First-principles data

Calculations on Cu₄TiTe₄ (space group I4̄2m) with LDA yield a cell volume of 408.9 Å³ and a number of atoms in the cell of 18.

Calculations on KNaPbPN (space group Pmm2) with GGA-PBE yield a unit cell volume (5 atoms) of 136.0 Å³.

With GGA-PBEsol, we obtain for AlInGa₄P₄Sb₂ (space group C2) a cell volume V (Z = 2) of 566.1 Å³.

Calculations on sulfur dioxide (SO₂) (space group Pmc2₁) with HSE06+D3(BJ) yield a unit-cell volume of 328.2 Å³ and a number of atoms in the cell of 24.

With GGA-PBEsol, we obtain for InGaN₂ (space group P3m1) a unit cell volume (4 atoms) of 53.59 Å³ and a volume per atom of 13.40 Å³.

With PET-OMat-S (machine-learned potential), we obtain for TiCrSb (space group P6̄2m) a cell volume V (9 atoms) of 158.5 Å³.

With HSEsol, we obtain for ZrNbMo₂Ge₂ (space group P4mm) a unit cell volume of 98.43 Å³ and a number of formula units Z of 1.

With GGA-PBE, we obtain for AgBaHoTe₃ (space group Cmcm) a volume of the unit cell of 784.6 Å³ and a number of atoms in the cell of 24.